Calculations on Pb<sub>2</sub>OsO<sub>5</sub>(OH) in No. 8 with r²SCAN yield a net magnetic moment of 0.00 μB/atom. Calculations on PbBiOsO<sub>6</sub> in No. 163 with r²SCAN yield a net magnetic moment of 0.11 μB/atom. Calculations on ordered In<sub>0.75</sub>Al<sub>0.25</sub>N in No. 8 with HSE yield a net magnetic moment of 0.00 μB/atom. With r²SCAN, we obtain for Mn<sub>5</sub>Ga<sub>2</sub>Al in No. 139 a net magnetic moment of 0.00 μB/atom. Calculations on TlBe<sub>2</sub>PuF<sub>8</sub> in No. 2 with r2SCAN+U yield a net magnetic moment of 0.42 μB/atom. With LDA, we obtain for FeCo<sub>3</sub>Ni<sub>3</sub> in No. 107 a net magnetic moment of 1.25 μB/atom. Calculations on G-phase Nb<sub>6</sub>Ni<sub>16</sub>Si<sub>7</sub> with r²SCAN yield a net magnetic moment of 0.00 μB/atom. With MS-B86bl, we obtain for Mn<sub>3</sub>ZnC in No. 221 (+1.2% equibiaxial strain in (110)) a net magnetic moment of 1.92 μB/atom. Experiment gives unstrained Mn3ZnC (cubic perovskite, Pm-3m) a saturation moment per atom of 0.942 μB (ferromagnetic cubic phase, extrapolated from 231 K). With r²SCAN, we obtain for CrNpO4(OH)2 in P-1 a net magnetic moment of 0.30 μB/atom. With r2SCAN+U, we obtain for RbNa<sub>7</sub>Co<sub>2</sub>O<sub>6</sub> in No. 12 a net magnetic moment of 0.00 μB/atom. Calculations on LiY<sub>2</sub>OsO<sub>6</sub> in No. 14 with r²SCAN yield a net magnetic moment of 0.00 μB/atom. Calculations on PbMg<sub>2</sub>ZrO<sub>6</sub> in No. 148 with r²SCAN yield a net magnetic moment of 0.00 μB/atom. With r2SCAN+rVV10, we obtain for Rb2AuBi in Cmcm a net magnetic moment of 0.00 μB/atom. With r2SCANh, we obtain for CsRb2Hf3Ge3TaO16 in Cm a net magnetic moment of 0.00 μB/atom. With r2SCAN+U, we obtain for Sr2NpMoO6 in P21/c a net magnetic moment of 0.50 μB/atom. Calculations on Gd6WO12 in R-3 with r²SCAN yield a net magnetic moment of 0.00 μB/atom.